Computed values

compound & symmetry & case & functional & remark & result \\
\hline
ScAs$_3$S$_6$ & P2$_1$/m, monoclinic & p-type conduction & r2SCAN with spin–orbit coupling & The undoped crystal's own electrons and holes change the coefficient by 10 μV/K or more up to 10¹⁸ per cm³ at 600 K and up to 10¹⁹ at 900 K, and the second set's often at heavier doping and lower temperature too. Those values, of which some even have their sign reversed, hang on the gap, and on giving electrons and holes the same relaxation time. r2SCAN usually makes a gap too narrow. HSE06 gives these bands a gap of 1.25 eV & peak relaxation-time-normalized power factor at 300 K 6.1 ×10¹⁰ W/(m K² s); peak relaxation-time-normalized power factor at 600 K 10 ×10¹⁰ W/(m K² s); peak relaxation-time-normalized power factor at 900 K 13 ×10¹⁰ W/(m K² s) \\
Bi$_3$Mg$_2$Sb$_3$O$_{14}$ & R$\bar{3}$m, rhombohedral & CB electrons & HSE06 with spin–orbit coupling & - & peak relaxation-time-normalized power factor at 300 K 7.4 ×10¹⁰ W/(m K² s); peak relaxation-time-normalized power factor at 600 K 15 ×10¹⁰ W/(m K² s); peak relaxation-time-normalized power factor at 900 K 21 ×10¹⁰ W/(m K² s) \\
GaSnF$_5$ & C2/c, monoclinic & CB electrons & HSE06 with spin–orbit coupling & - & highest power factor normalised by the relaxation time at 300 K with a Seebeck coefficient of magnitude no less than 100 microvolts per K 5.5 ×10¹⁰ W/(m K² s); highest power factor normalised by the relaxation time at 600 K with a Seebeck coefficient of magnitude no less than 100 microvolts per K 24 ×10¹⁰ W/(m K² s) \\
Sr2ScInS5 & Cmc21 & electrons & r2SCAN with spin–orbit coupling & - & peak relaxation-time-normalized power factor at 300 K 4.6 ×10¹⁰ W/(m K² s); peak relaxation-time-normalized power factor at 600 K 12 ×10¹⁰ W/(m K² s); peak relaxation-time-normalized power factor at 900 K 18 ×10¹⁰ W/(m K² s) \\
elpasolite Rb2NaYF6 & Fm-3m & holes & r2SCAN with spin–orbit coupling & The holes are so heavy that they may hop rather than move in bands, which the calculation assumes & peak relaxation-time-normalized power factor at 300 K 27 ×10¹⁰ W/(m K² s); peak relaxation-time-normalized power factor at 600 K 27 ×10¹⁰ W/(m K² s); peak relaxation-time-normalized power factor at 900 K 25 ×10¹⁰ W/(m K² s) \\
Ag$_3$PSe$_4$ & I$\bar{4}$2m, tetragonal & p-type conduction & r2SCAN with spin–orbit coupling & The undoped crystal's own electrons and holes change the coefficient by 10 μV/K or more up to 10¹⁸ per cm³ at 600 K and up to 10¹⁹ at 900 K, and the second set's often at heavier doping and lower temperature too. Those values, of which some even have their sign reversed, hang on the gap, and on giving electrons and holes the same relaxation time. r2SCAN usually makes a gap too narrow. HSE06 gives these bands a gap of 1.29 eV & peak relaxation-time-normalized power factor at 300 K 33 ×10¹⁰ W/(m K² s); peak relaxation-time-normalized power factor at 600 K 65 ×10¹⁰ W/(m K² s); peak relaxation-time-normalized power factor at 900 K 76 ×10¹⁰ W/(m K² s) \\
KYSiS$_4$ & P2$_1$, monoclinic & p-type conduction & HSE06 with spin–orbit coupling & - & peak relaxation-time-normalized power factor at 300 K 14 ×10¹⁰ W/(m K² s); peak relaxation-time-normalized power factor at 600 K 22 ×10¹⁰ W/(m K² s); peak relaxation-time-normalized power factor at 900 K 27 ×10¹⁰ W/(m K² s) \\
Na2CN2 & C2/m & holes & r2SCAN with spin–orbit coupling & - & peak relaxation-time-normalized power factor at 300 K 24 ×10¹⁰ W/(m K² s); peak relaxation-time-normalized power factor at 600 K 45 ×10¹⁰ W/(m K² s); peak relaxation-time-normalized power factor at 900 K 54 ×10¹⁰ W/(m K² s) \\
BaSr3Sn2 & Pmc21 & electrons & r2SCAN with spin–orbit coupling & The undoped crystal's own electrons and holes change the coefficient by 10 μV/K or more up to 10¹⁸ per cm³ at 600 K and up to 10¹⁹ at 900 K, and the second set's often at heavier doping and lower temperature too. Those values hang on the gap, and on giving electrons and holes the same relaxation time. r2SCAN usually makes a gap too narrow & peak relaxation-time-normalized power factor at 300 K 4.9 ×10¹⁰ W/(m K² s); peak relaxation-time-normalized power factor at 600 K 14 ×10¹⁰ W/(m K² s); peak relaxation-time-normalized power factor at 900 K 23 ×10¹⁰ W/(m K² s) \\
Al$_2$SnO(BO$_3$)$_2$ & R32, rhombohedral & CB electrons & r2SCAN with spin–orbit coupling & - & peak relaxation-time-normalized power factor at 300 K 16 ×10¹⁰ W/(m K² s); peak relaxation-time-normalized power factor at 600 K 25 ×10¹⁰ W/(m K² s); peak relaxation-time-normalized power factor at 900 K 26 ×10¹⁰ W/(m K² s) \\
2H-CuScO$_2$ & P6$_3$/mmc, hexagonal & p-type conduction & HSE06 with spin–orbit coupling & - & peak relaxation-time-normalized power factor at 300 K 38 ×10¹⁰ W/(m K² s); peak relaxation-time-normalized power factor at 600 K 67 ×10¹⁰ W/(m K² s); peak relaxation-time-normalized power factor at 900 K 82 ×10¹⁰ W/(m K² s) \\
BaSr3Si2 & Pmc21 & electrons & HSE06 with spin–orbit coupling & - & peak relaxation-time-normalized power factor at 600 K 14 ×10¹⁰ W/(m K² s); peak relaxation-time-normalized power factor at 900 K 22 ×10¹⁰ W/(m K² s) \\
SrGa$_2$SiO$_6$ & C2/c, monoclinic & p-type conduction & r2SCAN with spin–orbit coupling & - & peak relaxation-time-normalized power factor at 300 K 6.2 ×10¹⁰ W/(m K² s); peak relaxation-time-normalized power factor at 600 K 11 ×10¹⁰ W/(m K² s); peak relaxation-time-normalized power factor at 900 K 12 ×10¹⁰ W/(m K² s) \\
BaLaAuSe2S & Cmcm & electrons & HSE06 with spin–orbit coupling & - & peak relaxation-time-normalized power factor at 300 K 5.0 ×10¹⁰ W/(m K² s); peak relaxation-time-normalized power factor at 600 K 15 ×10¹⁰ W/(m K² s); peak relaxation-time-normalized power factor at 900 K 28 ×10¹⁰ W/(m K² s) \\
Sr$_2$SnTe$_2$S$_2$ & P2$_1$/m, monoclinic & CB electrons & r2SCAN with spin–orbit coupling & The undoped crystal's own electrons and holes change the coefficient by 10 μV/K or more up to 10¹⁸ per cm³ at 600 K and up to 10¹⁹ at 900 K, and the second set's often at heavier doping and lower temperature too. Those values hang on the gap, and on giving electrons and holes the same relaxation time. r2SCAN usually makes a gap too narrow. HSE06 gives these bands a gap of 0.87 eV & peak relaxation-time-normalized power factor at 300 K 6.6 ×10¹⁰ W/(m K² s); peak relaxation-time-normalized power factor at 600 K 19 ×10¹⁰ W/(m K² s); peak relaxation-time-normalized power factor at 900 K 36 ×10¹⁰ W/(m K² s) \\
Cd2SnSiAs4 & I-4 & electrons & r2SCAN with spin–orbit coupling & The undoped crystal's own electrons and holes change the coefficient by 10 μV/K or more up to 10¹⁸ per cm³ at 900 K, and the second set's often at heavier doping and lower temperature too. Those values hang on the gap, and on giving electrons and holes the same relaxation time. r2SCAN usually makes a gap too narrow. HSE06 gives these bands a gap of 0.89 eV & highest power factor normalised by the relaxation time at 900 K with a Seebeck coefficient of magnitude no less than 100 microvolts per K 4.6 ×10¹⁰ W/(m K² s) \\
BaLaCuTeSe$_2$ & Cmcm, orthorhombic & p-type conduction & r2SCAN with spin–orbit coupling & The undoped crystal's own electrons and holes change the coefficient by 10 μV/K or more up to 10¹⁸ per cm³ at 900 K, and the second set's often at heavier doping and lower temperature too. Those values hang on the gap, and on giving electrons and holes the same relaxation time. r2SCAN usually makes a gap too narrow. HSE06 gives these bands a gap of 1.56 eV & peak relaxation-time-normalized power factor at 300 K 5.1 ×10¹⁰ W/(m K² s); peak relaxation-time-normalized power factor at 600 K 13 ×10¹⁰ W/(m K² s); peak relaxation-time-normalized power factor at 900 K 20 ×10¹⁰ W/(m K² s) \\
hexagonal GeSb$_2$Te$_4$ & - & CB electrons & HSE06 with spin–orbit coupling & - & peak relaxation-time-normalized power factor at 300 K 32 ×10¹⁰ W/(m K² s) \\
RhAsP & P2$_1$/c, monoclinic & p-type conduction & r2SCAN with spin–orbit coupling & The undoped crystal's own electrons and holes change the coefficient by 10 μV/K or more up to 10¹⁸ per cm³ at 600 K and up to 10¹⁹ at 900 K, and the second set's often at heavier doping and lower temperature too. Those values hang on the gap, and on giving electrons and holes the same relaxation time. r2SCAN usually makes a gap too narrow. HSE06 gives these bands a gap of 0.87 eV & peak relaxation-time-normalized power factor at 300 K 14 ×10¹⁰ W/(m K² s); peak relaxation-time-normalized power factor at 600 K 44 ×10¹⁰ W/(m K² s); peak relaxation-time-normalized power factor at 900 K 75 ×10¹⁰ W/(m K² s) \\
Na2CS3 & C2/c & holes & r2SCAN with spin–orbit coupling & - & peak relaxation-time-normalized power factor at 300 K 15 ×10¹⁰ W/(m K² s); peak relaxation-time-normalized power factor at 600 K 24 ×10¹⁰ W/(m K² s); peak relaxation-time-normalized power factor at 900 K 31 ×10¹⁰ W/(m K² s) \\
Zr3Ni2Pd2Sb4 & Pm & holes & HSE06 with spin–orbit coupling & - & peak relaxation-time-normalized power factor at 300 K 0.34 ×10¹⁰ W/(m K² s); peak relaxation-time-normalized power factor at 600 K 0.10 ×10¹⁰ W/(m K² s) \\
lonsdaleite Si & - & CB electrons & r2SCAN with spin–orbit coupling & The undoped crystal's own electrons and holes change the coefficient by 10 μV/K or more up to 10¹⁸ per cm³ at 600 K and up to 10¹⁹ at 900 K, and the second set's often at heavier doping and lower temperature too. Those values hang on the gap, and on giving electrons and holes the same relaxation time. r2SCAN usually makes a gap too narrow. HSE06 gives these bands a gap of 0.95 eV & highest power factor normalised by the relaxation time at 300 K with a Seebeck coefficient of magnitude no less than 100 microvolts per K 17 ×10¹⁰ W/(m K² s); highest power factor normalised by the relaxation time at 600 K with a Seebeck coefficient of magnitude no less than 100 microvolts per K 84 ×10¹⁰ W/(m K² s) \\
1T-ZrTe$_2$ & P$\bar{3}$m1, trigonal & p-type conduction & HSE06 with spin–orbit coupling & - & peak relaxation-time-normalized power factor at 300 K 1.2 ×10¹⁰ W/(m K² s); peak relaxation-time-normalized power factor at 600 K 3.8 ×10¹⁰ W/(m K² s); peak relaxation-time-normalized power factor at 900 K 5.4 ×10¹⁰ W/(m K² s) \\
PtS$_2$ & R$\bar{3}$m, rhombohedral & CB electrons & r2SCAN with spin–orbit coupling & The undoped crystal's own electrons and holes change the coefficient by 10 μV/K or more up to 10¹⁸ per cm³ at 900 K, and the second set's often at heavier doping and lower temperature too. Those values hang on the gap, and on giving electrons and holes the same relaxation time. r2SCAN usually makes a gap too narrow. HSE06 gives these bands a gap of 1.77 eV & peak relaxation-time-normalized power factor at 300 K 31 ×10¹⁰ W/(m K² s); peak relaxation-time-normalized power factor at 600 K 90 ×10¹⁰ W/(m K² s); peak relaxation-time-normalized power factor at 900 K 140 ×10¹⁰ W/(m K² s) \\
Zn$_2$In$_2$S$_5$ & R3m, rhombohedral & CB electrons & HSE06 with spin–orbit coupling & - & peak relaxation-time-normalized power factor at 300 K 1.7 ×10¹⁰ W/(m K² s); peak relaxation-time-normalized power factor at 600 K 4.5 ×10¹⁰ W/(m K² s); peak relaxation-time-normalized power factor at 900 K 7.4 ×10¹⁰ W/(m K² s) \\
black P & Cmce, orthorhombic & CB electrons & r2SCAN with spin–orbit coupling & The undoped crystal's own electrons and holes change the coefficient by 10 μV/K or more up to 10¹⁹ per cm³ at 300 K, up to 10¹⁹ at 600 K and up to 10²⁰ at 900 K, and the second set's often at heavier doping and lower temperature too. Those values hang on the gap, and on giving electrons and holes the same relaxation time. r2SCAN can close a real gap. HSE06 gives these bands a gap of 0.41 eV & highest power factor normalised by the relaxation time at 300 K with a Seebeck coefficient of magnitude no less than 100 microvolts per K 2.1 ×10¹⁰ W/(m K² s); highest power factor normalised by the relaxation time at 600 K with a Seebeck coefficient of magnitude no less than 100 microvolts per K 38 ×10¹⁰ W/(m K² s) \\
Cu$_2$BeSiTe$_4$ & I$\bar{4}$2m, tetragonal & p-type conduction & r2SCAN with spin–orbit coupling & The undoped crystal's own electrons and holes change the coefficient by 10 μV/K or more up to 10¹⁸ per cm³ at 300 K, up to 10¹⁹ at 600 K and up to 10²⁰ at 900 K, and the second set's often at heavier doping and lower temperature too. Those values, of which some even have their sign reversed, hang on the gap, and on giving electrons and holes the same relaxation time. r2SCAN usually makes a gap too narrow. HSE06 gives these bands a gap of 0.64 eV & peak relaxation-time-normalized power factor at 300 K 5.4 ×10¹⁰ W/(m K² s); peak relaxation-time-normalized power factor at 600 K 22 ×10¹⁰ W/(m K² s); peak relaxation-time-normalized power factor at 900 K 45 ×10¹⁰ W/(m K² s) \\
SrTiGe$_2$O$_7$ & C2, monoclinic & p-type conduction & HSE06 with spin–orbit coupling & - & peak relaxation-time-normalized power factor at 300 K 9.1 ×10¹⁰ W/(m K² s); peak relaxation-time-normalized power factor at 600 K 17 ×10¹⁰ W/(m K² s); peak relaxation-time-normalized power factor at 900 K 18 ×10¹⁰ W/(m K² s) \\
ordered ZnTe$_{0.2}$Se$_{0.8}$ & R3m, rhombohedral & p-type conduction & HSE06 with spin–orbit coupling & - & peak relaxation-time-normalized power factor at 300 K 3.2 ×10¹⁰ W/(m K² s); peak relaxation-time-normalized power factor at 600 K 5.5 ×10¹⁰ W/(m K² s); peak relaxation-time-normalized power factor at 900 K 7.6 ×10¹⁰ W/(m K² s) \\
YAlWO$_6$ & P$\bar{3}$1c, trigonal & p-type conduction & HSE06 with spin–orbit coupling & - & peak relaxation-time-normalized power factor at 300 K 22 ×10¹⁰ W/(m K² s); peak relaxation-time-normalized power factor at 600 K 29 ×10¹⁰ W/(m K² s); peak relaxation-time-normalized power factor at 900 K 31 ×10¹⁰ W/(m K² s) \\
HfP$_2$O$_6$F$_2$ & P$\bar{3}$m1, trigonal & CB electrons & HSE06 with spin–orbit coupling & - & peak relaxation-time-normalized power factor at 300 K 8.0 ×10¹⁰ W/(m K² s); peak relaxation-time-normalized power factor at 600 K 17 ×10¹⁰ W/(m K² s); peak relaxation-time-normalized power factor at 900 K 25 ×10¹⁰ W/(m K² s) \\
BaCaAg$_2$P$_2$ & P$\bar{3}$m1, trigonal & CB electrons & r2SCAN with spin–orbit coupling & The undoped crystal's own electrons and holes change the coefficient by 10 μV/K or more up to 10¹⁸ per cm³ at 300 K, up to 10¹⁹ at 600 K and up to 10²⁰ at 900 K, and the second set's often at heavier doping and lower temperature too. Those values, of which some even have their sign reversed, hang on the gap, and on giving electrons and holes the same relaxation time. r2SCAN usually makes a gap too narrow. HSE06 gives these bands a gap of 0.55 eV & peak relaxation-time-normalized power factor at 300 K 15 ×10¹⁰ W/(m K² s); peak relaxation-time-normalized power factor at 600 K 41 ×10¹⁰ W/(m K² s); peak relaxation-time-normalized power factor at 900 K 65 ×10¹⁰ W/(m K² s) \\